Computed values

In the lab, Ca2MgSi2O7 (P-421m) shows a formation enthalpy of -926.2 kcal/mol (akermanite, 298 K). With HSEsol, we obtain for Ca2MgSi2O7 in P-421m an enthalpy of formation of -3.15 eV atom⁻¹.
Calculations on Ti3Sn2S5Se5 in #156 with SOGGA (remark: doubtful: it includes the strain energy of another functional's geometry) yield an enthalpy of formation of -0.85 eV atom⁻¹.